r2SCAN+rVV10 gives Ba11S26Ta6 [P1] a B0 of 41 GPa.
r2SCAN predicts that Al3Ca8 [P-1] has a B0 of 28 GPa.
HSE06 gives Ba4Pd [Pm-3m] (same cell size and shape as Ba4Ni) a B0 of 16 GPa.
r2SCAN+rVV10 predicts that BaBi2SSc2 [P4/mmm] has a B0 of 50 GPa.
r2SCAN gives magnesium peroxide (MgO2) [Pa-3] a B0 of 143 GPa.
r2SCAN+rVV10 gives CdCuIrRuSc4 [P4/mmm] a B0 of 120 GPa.
PET-OMAD-S (machine-learned potential) gives gallium antimonide (GaSb) (at 4 gigapascals) a B0 of 67 GPa. Experimentally, GaSb (zincblende, F-43m) at ambient pressure has a bulk modulus of 56.3 GPa.
PET-OMat-S (machine-learned potential) gives LiIn2SbS2 [I-4m2] a B0 of 35 GPa.
r2SCAN gives calcium gallogermanate (Ca3Ga2Ge4O14) [C2] a B0 of 117 GPa.
r2SCAN predicts that Sm2Cr2Fe15 [R-3m] has a B0 of 134 GPa.
r2SCAN+rVV10 gives Y2Ag2TeSe3 [Cm] a B0 of 58 GPa.
r2SCAN predicts that Ir4NiRh4 [I4/mmm] has a B0 of 311 GPa.
PBEsol gives Au2InTm2 [P4_2/mnm] a B0 of 95 GPa.
r2SCAN+U gives CaZnCo2F8 [Cmmm] a B0 of 102 GPa.
r2SCAN gives Ga3SSe3 [R-3m] a B0 of 68 GPa.
r2SCAN predicts that Hf3RhO [Cmcm] has a B0 of 181 GPa.
PBEsol gives Ag2Sr [Imma] a B0 of 51 GPa.
r2SCAN gives Ga4Rh5Sc [P4/mmm] a B0 of 195 GPa.
MACE-MPA-0 (machine-learned potential) predicts that BeMg4Se5 [I-4] has a B0 of 53 GPa.
r2SCAN predicts that BiO6Ru2 [P-31m] has a B0 of 145 GPa.
r2SCAN+rVV10 predicts that C13H5Cl4N2S [P-1] has a B0 of 13 GPa.
PET-OMat-S (machine-learned potential) predicts that Zr2NiAs2 [P63/mmc] has a B0 of 128 GPa.
PBEsol gives AgInNi2Sb [P3m1] a B0 of 122 GPa.
HSEsol predicts that H4PdSr [Immm] has a B0 of 40 GPa.
PBEsol gives Cd2Hg2Te5Zn [Imm2] a B0 of 43 GPa.
r2SCAN gives Ca2Pd2Sr [P4/mbm] a B0 of 41 GPa.
r2SCAN predicts that CuNi3 [Pmm2] has a B0 of 201 GPa.
r2SCAN gives CoNbPtRh [Pmmm] a B0 of 245 GPa.
r2SCAN gives C14 Be2Re a B0 of 255 GPa.
r2SCAN+U+rVV10 predicts that AgI3V [C2/m] has a B0 of 18 GPa.
r2SCAN+rVV10 predicts that Dy6FeTe2 [P-62m] has a B0 of 62 GPa.
r2SCAN gives Mn3NRu [Pmmm] a B0 of 147 GPa.